{"compound": "Cd2PuLaAs2O2", "space_group": "P4mm", "method": "r2SCAN shifted to the HSE06 gap", "refractive index at long wavelengths": 3.00, "electronic permittivity": 8.99, "refractive index at 589 nm": 3.42, "birefringence at long wavelengths": 0.025, "birefringence at 589 nm": 0.032, "onset of direct absorption at 1 per μm [eV]": 1.88}
{"compound": "Cd2Rb2SeS2", "space_group": "C2/m", "method": "r2SCAN+rVV10 shifted to the HSE06 gap", "refractive index at long wavelengths": 2.13, "electronic permittivity": 4.54, "refractive index at 589 nm": 2.28, "birefringence at long wavelengths": 0.193, "birefringence at 589 nm": 0.267, "onset of direct absorption at 1 per μm [eV]": 2.15}
{"compound": "HfNiZnO4", "space_group": "Imma", "method": "r2SCAN+U shifted to the HSE06 gap", "refractive index at long wavelengths": 2.00, "electronic permittivity": 3.99, "refractive index at 589 nm": 2.04, "birefringence at long wavelengths": 0.062, "birefringence at 589 nm": 0.065, "Abbe number": 37}
{"compound": "aminopyrine", "space_group": "P21", "method": "r2SCAN+rVV10 shifted to the HSE06 gap", "refractive index at long wavelengths": 1.71, "electronic permittivity": 2.91, "refractive index at 589 nm": 1.74, "birefringence at long wavelengths": 0.182, "birefringence at 589 nm": 0.206, "Abbe number": 29}
{"compound": "GaSr2AsTe5", "space_group": "Cmc21", "method": "r2SCAN+rVV10 shifted to the HSE06 gap", "refractive index at long wavelengths": 3.38, "electronic permittivity": 11.4, "refractive index at 589 nm": 5.06, "birefringence at long wavelengths": 0.550, "birefringence at 589 nm": 2.584, "onset of direct absorption at 1 per μm [eV]": 1.61}
{"compound": "CoGd6Cl10", "space_group": "P-1", "method": "r2SCAN+rVV10 shifted to the HSE06 gap", "refractive index at long wavelengths": 2.43, "electronic permittivity": 5.93, "refractive index at 589 nm": 2.21, "birefringence at long wavelengths": 0.195, "birefringence at 589 nm": 0.411, "onset of direct absorption at 1 per μm [eV]": 1.21}
{"compound": "Tm(NO3)3", "space_group": "P21/c", "method": "r2SCAN+rVV10 shifted to the HSE06 gap", "refractive index at long wavelengths": 1.70, "electronic permittivity": 2.90, "refractive index at 589 nm": 1.73, "birefringence at long wavelengths": 0.126, "birefringence at 589 nm": 0.135, "Abbe number": 39}
{"compound": "silicon pyrophosphate", "space_group": "P63/m", "method": "r2SCAN shifted to the HSE06 gap", "refractive index at long wavelengths": 1.57, "electronic permittivity": 2.47, "refractive index at 589 nm": 1.58, "birefringence at long wavelengths": 0.017, "birefringence at 589 nm": 0.017, "Abbe number": 95}
{"compound": "Mo2Se3S", "space_group": "P-6m2", "method": "r2SCAN+rVV10 shifted to the HSE06 gap", "refractive index at long wavelengths": 3.62, "electronic permittivity": 13.1, "refractive index at 589 nm": 4.48, "birefringence at long wavelengths": 0.786, "birefringence at 589 nm": 1.464, "onset of direct absorption at 1 per μm [eV]": 1.71}
{"compound": "KGdCO3F2", "space_group": "Fddd", "method": "r2SCAN shifted to the HSE06 gap", "refractive index at long wavelengths": 1.59, "electronic permittivity": 2.52, "refractive index at 589 nm": 1.60, "birefringence at long wavelengths": 0.083, "birefringence at 589 nm": 0.087, "Abbe number": 84}
{"compound": "PuMnCsF6", "space_group": "P312", "method": "r2SCAN+U shifted to the HSE06 gap", "refractive index at long wavelengths": 1.43, "electronic permittivity": 2.04, "refractive index at 589 nm": 1.44, "birefringence at long wavelengths": 0.025, "birefringence at 589 nm": 0.026, "Abbe number": 74}
{"compound": "NH6PO4", "space_group": "I-42d", "method": "r2SCAN shifted to the HSE06 gap", "refractive index at long wavelengths": 1.52, "electronic permittivity": 2.30, "refractive index at 589 nm": 1.53, "birefringence at long wavelengths": 0.061, "birefringence at 589 nm": 0.062, "Abbe number": 86, "experiment": "refractive index 1.52 (tetragonal, 298 K), size of the birefringence 0.045 (single crystal, green light, optically negative)"}
{"compound": "Cu2AlCrO4", "space_group": "P-3m1", "method": "r2SCAN+U shifted to the HSE06 gap", "refractive index at long wavelengths": 2.27, "electronic permittivity": 5.16, "refractive index at 589 nm": 2.38, "birefringence at long wavelengths": 0.224, "birefringence at 589 nm": 0.287, "Abbe number": 15}
{"compound": "PaSr2K3Te6", "space_group": "C2/m", "method": "r2SCAN shifted to the HSE06 gap + spin-orbit coupling", "refractive index at long wavelengths": 2.32, "electronic permittivity": 5.37, "refractive index at 589 nm": 2.65, "birefringence at long wavelengths": 0.084, "birefringence at 589 nm": 0.183, "onset of direct absorption at 1 per μm [eV]": 2.15}
{"compound": "InRb2P2S7", "space_group": "C2/m", "method": "r2SCAN+rVV10 shifted to the HSE06 gap", "refractive index at long wavelengths": 2.11, "electronic permittivity": 4.46, "refractive index at 589 nm": 2.20, "birefringence at long wavelengths": 0.151, "birefringence at 589 nm": 0.174, "Abbe number": 18}
{"compound": "Cu2HgGeTeS3", "space_group": "Cm", "method": "r2SCAN shifted to the HSE06 gap", "refractive index at long wavelengths": 3.17, "electronic permittivity": 10.1, "refractive index at 589 nm": 3.40, "birefringence at long wavelengths": 0.154, "birefringence at 589 nm": 0.479, "onset of direct absorption at 1 per μm [eV]": 0.88}